DFT results

Crystal & Symmetry & Method & Real dielectric function ε$_{1}$(633 nm) & Imaginary permittivity ε″ at 633 nm \\
\hline
Sn$_{4}$ZnAg$_{3}$Sr$_{2}$ & P$\bar{4}$m2, no. 115 & DFT-r2SCAN & 2.5 & 10 \\
double perovskite OsZnBa$_{2}$O$_{6}$ & - & DFT-r2SCAN & 6.3 & 0.29 \\
Sr3CaSi8 & R32 & DFT-r2SCAN & 19 & 24 \\
Sn$_{2}$Au$_{4}$MgLa & R$\bar{3}$m, no. 166 & DFT-r2SCAN & -6.4 & 21 \\
Ga$_{2}$RhLa$_{2}$ & C2/m, no. 12 & DFT-r2SCAN & -5.0 & 16 \\
Sc$_{10}$Ge$_{3}$As$_{3}$ & P$\bar{6}$2m, no. 189 & DFT-r2SCAN & 5.0 & 15 \\
Sc$_{3}$Y & P$\bar{6}$m2, no. 187 & DFT-r2SCAN & 0.09 & 20 \\
SrIrAl4 & Pmma & DFT-r2SCAN & 11 & 22 \\
Y2Pd2Al & C2/c & DFT-r2SCAN & -9.0 & 14 \\
ordered ZrAs$_{0.2}$P$_{0.8}$ & Immm, no. 71 & DFT-r2SCAN & -0.32 & 7.8 \\
PdAgTe & P4/nmm, no. 129 & DFT-r2SCAN & 5.5 & 2.6 \\
Pt$_{6}$La$_{2}$Sb & C2/m, no. 12 & DFT-r2SCAN & -1.4 & 20 \\
Mg2HfIn3 & Cmmm & DFT-r2SCAN & -3.2 & 33 \\
Ca2Mg5Ag4 & Fmmm & DFT-r2SCAN & -15 & 9.5 \\
Al$_{3}$Pd$_{4}$ScLa$_{2}$ & P$\bar{4}$m2, no. 115 & DFT-r2SCAN & -6.2 & 13 \\
RhMoTi$_{2}$ & P4/mmm, no. 123 & DFT-r2SCAN & -5.0 & 29 \\
Ta2Co2Pd & P4/mbm & DFT-r2SCAN & 8.4 & 25 \\
Zr$_{3}$MgN & Pm$\bar{3}$m, no. 221 & DFT-r2SCAN & 1.6 & 16 \\
PtRhLa$_{4}$Te$_{2}$ & P2/m, no. 10 & r²SCAN+rVV10 & 6.9 & 5.1 \\
AlY$_{2}$Se & Cmcm, no. 63 & DFT-r2SCAN & -0.05 & 10 \\
BiZr$_{2}$Sb$_{2}$ & P4/mbm, no. 127 & DFT-r2SCAN & 4.4 & 20 \\
Rh$_{2}$ScB$_{3}$ & Cmcm, no. 63 & DFT-r2SCAN & 8.1 & 22 \\
Ta4CP2 & P-62m & DFT-r2SCAN & 3.8 & 23 \\
Sc$_{2}$NS & P6$_{3}$/mmc, no. 194 & DFT-r2SCAN & 7.6 & 8.3 \\
LaYRuPd & F-43m & DFT-r2SCAN & -3.6 & 18 \\
PtCa & P6$_{3}$/mmc, no. 194 & DFT-r2SCAN & 0.05 & 5.1 \\
Y$_{10}$Ge$_{3}$Bi$_{3}$ & P$\bar{6}$2m, no. 189 & DFT-r2SCAN & 6.0 & 17 \\
InCu$_{3}$La$_{4}$ & Pmm2, no. 25 & DFT-r2SCAN & -7.2 & 20 \\
Zn$_{2}$PdSc & Fm$\bar{3}$m, no. 225 & DFT-r2SCAN & -8.5 & 15 \\
NpAl3 & Pm-3m & DFT-r2SCAN & 4.8 & 24 \\
zinc-blende GaBi & F-43m & r²SCAN+rVV10 & 6.4 & 14 \\
PtIr$_{3}$Ba$_{2}$Sb$_{4}$ & P$\bar{4}$m2, no. 115 & DFT-r2SCAN & -2.1 & 9.3 \\